Compound & Symmetry & Functional & Remark & Result & lab value \\
\hline
LaAg$_{2}$BiS$_{4}$ & P2/m, #10 & r²SCAN & - & hull distance 59 meV atom⁻¹; atomisation energy per atom 3.90 eV per atom; calculated density 6.28 g/cc; energy of formation including the spin-orbit interaction -0.884 eV per atom & - \\
pentaerythritol (C$_{5}$H$_{12}$O$_{4}$) & - & r2SCAN+rVV10 & - & hull distance 160 meV atom⁻¹; atomisation energy per atom 4.22 eV per atom; calculated density 1.50 g/cc & - \\
BaOsO$_{4}$I & C2/m, #12 & r2SCAN+rVV10 & - & hull distance 87 meV atom⁻¹; atomisation energy per atom 5.00 eV per atom; calculated density 5.45 g/cc; energy of formation including the spin-orbit interaction -1.616 eV per atom & - \\
Ca3Ti2O7 & I4/mmm & r²SCAN & - & hull distance 47 meV atom⁻¹; atomisation energy per atom 6.32 eV per atom; calculated density 3.79 g/cc & Ca3Ti2O7 (Cmc21): density = 3.75 g/cm³ (annealed at 1200 C) \\
IrSeI & C2/m, #12 & r2SCAN+rVV10 & - & hull distance 65 meV atom⁻¹; atomisation energy per atom 4.15 eV per atom; calculated density 8.72 g/cc; energy of formation including the spin-orbit interaction -0.208 eV per atom & - \\
Nb$_{3}$I$_{7}$Br & Cm, #8 & r2SCAN+rVV10 & - & hull distance 17 meV atom⁻¹; atomisation energy per atom 3.61 eV per atom; calculated density 5.97 g/cc; energy of formation including the spin-orbit interaction -0.685 eV per atom & - \\
RbPuSnI$_{6}$ & P312, #149 & r2SCAN+rVV10 & - & hull distance 36 meV atom⁻¹; atomisation energy per atom 3.03 eV per atom; calculated density 4.71 g/cc; energy of formation including the spin-orbit interaction -1.140 eV per atom & - \\
Rb$_{3}$PrPm$_{2}$S$_{6}$ & C2/m, #12 & r2SCAN+rVV10 & 4f levels left out & hull distance 1 meV atom⁻¹; calculated density 4.21 g/cc & - \\
RbBrCl & I4/mmm, #139 & r2SCAN+rVV10 & - & hull distance 21 meV atom⁻¹; atomisation energy per atom 2.74 eV per atom; calculated density 3.15 g/cc & - \\
RaPb$_{3}$Se$_{4}$ & Cmmm, #65 & r2SCAN+rVV10 & - & hull distance 35 meV atom⁻¹; atomisation energy per atom 3.75 eV per atom; calculated density 7.67 g/cc; energy of formation including the spin-orbit interaction -0.946 eV per atom & - \\
C$_{13}$H$_{13}$Cl$_{2}$NO & P2$_{1}$, #4 & r2SCAN+rVV10 & - & hull distance 304 meV atom⁻¹; atomisation energy per atom 4.76 eV per atom; calculated density 1.52 g/cc & - \\
Sr3Pb(CO3)4 & R32 & r²SCAN & - & hull distance 59 meV atom⁻¹; atomisation energy per atom 5.80 eV per atom; calculated density 4.00 g/cc; energy of formation including the spin-orbit interaction -2.145 eV per atom & - \\
Cu$_{2}$C$_{3}$N$_{3}$H$_{3}$I$_{2}$ & Cmc2$_{1}$, #36 & r²SCAN & - & hull distance 179 meV atom⁻¹; atomisation energy per atom 4.23 eV per atom; calculated density 3.69 g/cc; energy of formation including the spin-orbit interaction -0.027 eV per atom & - \\
Lu2CuB4O10 & P21/c & r²SCAN & - & hull distance 0.0 meV atom⁻¹; atomisation energy per atom 6.69 eV per atom; calculated density 6.82 g/cc & - \\
BaTa$_{8}$O$_{14}$ & Pbam, #55 & r²SCAN & - & hull distance 0.0 meV atom⁻¹; atomisation energy per atom 7.42 eV per atom; calculated density 10.49 g/cc; energy of formation including the spin-orbit interaction -2.833 eV per atom & - \\
AlTi3S6 & P-1 & r²SCAN & - & hull distance 59 meV atom⁻¹; atomisation energy per atom 5.02 eV per atom; calculated density 3.36 g/cc & - \\
Sr$_{12}$Zn$_{2}$Co$_{6}$O$_{25}$ & C2/m, #12 & r2SCAN+U & - & hull distance 27 meV atom⁻¹; calculated density 5.39 g/cc & - \\
KGaH$_{3}$BP$_{2}$O$_{10}$ & C2/c, #15 & r²SCAN & - & hull distance 0.0 meV atom⁻¹; atomisation energy per atom 5.00 eV per atom; calculated density 3.10 g/cc & - \\
TlBrF & Pm, #6 & r2SCAN+rVV10 & - & hull distance 24 meV atom⁻¹; atomisation energy per atom 2.94 eV per atom; calculated density 6.83 g/cc; energy of formation including the spin-orbit interaction -1.315 eV per atom & - \\
α-LiAlO$_{2}$ & - & r²SCAN & - & hull distance 0.0 meV atom⁻¹; atomisation energy per atom 5.68 eV per atom; calculated density 3.42 g/cc & density = 3.4 g/cm³ (α, theoretical density) \\
C8H24Ge2InP & P-1 & r2SCAN+rVV10 & - & hull distance 91 meV atom⁻¹; atomisation energy per atom 3.81 eV per atom; calculated density 1.89 g/cc & - \\
Cs3Ag3As2 & R-3m & r2SCAN+rVV10 & - & hull distance 0.0 meV atom⁻¹; atomisation energy per atom 2.69 eV per atom; calculated density 5.63 g/cc & - \\
ReH$_{2}$Cl$_{6}$ & C2/c, #15 & r2SCAN+rVV10 & - & hull distance 19 meV atom⁻¹; atomisation energy per atom 3.04 eV per atom; calculated density 3.37 g/cc; energy of formation including the spin-orbit interaction -0.753 eV per atom & - \\
Co$_{2}$IrO$_{6}$ & P4$_{2}$/mnm, #136 & r2SCAN+U & - & hull distance 7 meV atom⁻¹; calculated density 8.05 g/cc; energy of formation including the spin-orbit interaction -1.049 eV per atom & - \\